Simulation summary

Compound; Space group; Method; Lattice-mismatch strain for the best symmetry-conserving match to a diamond(001) substrate [%]; Minimal coincident interface area with diamond(001) within 2% mismatch [Å²]; Misfit strain ε on the diamond(001) substrate (optimal simple match with symmetry preserved) [%]; Lattice-mismatch strain for the best simple fit to a diamond(001) substrate [%]
HfN2Pa2Si; I-4m2, No. 119; r2SCAN meta-GGA; 0.2; 13; 0.2; 0.2